Computed values

We ran DFT (r2SCAN) on TlSiF5 [Imm2] and found that its 2p orbital population per F atom (occupied states) is 5.6 and its VBM-referenced center of mass of the occupied F 2p partial DOS is -3.17 eV.

We ran r2SCAN + SOC on holes in SrSn4Te5 [Immm] (remark: The undoped crystal's own electrons and holes change the coefficient by 10 μV/K or more up to 10¹⁸ per cm³ at 600 K and up to 10¹⁹ at 900 K, and the second set's often at heavier doping and lower temperature too. Those values hang on the gap, and on giving electrons and holes the same relaxation time. r2SCAN usually makes a gap too narrow. HSE06 gives these bands a gap of 0.48 eV) and found that its Seebeck coefficient at 600 K and a carrier concentration of 1e+18 cm⁻³ is 324 μV K⁻¹, its Seebeck coefficient at 600 K and a carrier concentration of 1e+19 cm⁻³ is 257 μV K⁻¹, its Seebeck coefficient at 600 K and a carrier concentration of 1e+20 cm⁻³ is 160 μV K⁻¹ and its Seebeck coefficient at 600 K and a carrier concentration of 1e+21 cm⁻³ is 58 μV K⁻¹.

When Hf7W(P2O7)8 [P1] is calculated with hybrid DFT (HSE06), the calculated energy band gap is 2.00 eV.

We ran DFT-PBEsol on TiTaMoIr intermetallic [F$\bar{4}$3m, #216] and found that its elastic modulus C$_{44}$ is 101.7 GPa, its Poisson's ratio from the Hill-averaged bulk and shear moduli is 0.294, its polycrystalline longitudinal sound velocity is 5.451 km/s, its v$_t$ (polycrystal) is 2.946 km/s and its elastic-constant Debye temperature T$_D$ is 393.6 K.

When La4SiSb2 [I-42d] is calculated with r2SCAN+rVV10, the logarithmic volume derivative of the magnetic moment is 17.8 and the bulk modulus under hydrostatic loading is 50.5 GPa.

We ran DFT (r2SCAN) on Cu on AlSb(110) and found that its specific interfacial energy is 0.86 J/m2.

We ran DFT (r2SCAN) on BaBiAlO4 [P21/m] and found that its Ba RMS displacement per axis at 298 K is 0.107 Å, its Bi RMS displacement per axis at 298 K is 0.107 Å, its Al RMS displacement per axis at 298 K is 0.099 Å and its O RMS displacement per axis at 298 K is 0.129 Å.

When TbCo6Ge6 [#191] is calculated with DFT (r2SCAN), the unscreened plasma frequency is 2.13 eV, the Fermi-surface rms average of v$_F$ is 3.25 ×10⁵ m/s, the λ × ρ$_0$ is 37.7 ×10⁻¹⁶ Ω m², the lowest free-carrier plasma energy is 1.69 eV, the max. plasma freq. is 2.81 eV and the ρ × λ (best axis) is 23.0 ×10⁻¹⁶ Ω m².

When ScHfPt$_4$Al$_2$ intermetallic [P$\bar{6}$m2, #187] is calculated with DFT (r2SCAN), the formation energy per atom is -1.24 eV per atom.

We ran DFT (r2SCAN) on a film with its surfaces parallel to the (10$\bar{1}$0) planes of lithium yttrium copper phosphide (LiYCu$_2$P$_2$) (around 14 Å in thickness) and found that its density of states N(E) averaged over approximately E$_F$ ± 0.2 eV is 0.097 states/eV per atom.

We ran LAK on MoN [Pnma] and found that its density of states N(E) averaged over approximately E$_F$ ± 0.2 eV is 0.349 states/eV per atom.

We ran hybrid DFT (HSE06) on a film with its surfaces parallel to the (010) planes of silver aluminum telluride (AgAlTe$_2$) (~9 Å thick ({110} of the parent cubic lattice)) and found that its calculated energy band gap is 1.32 eV.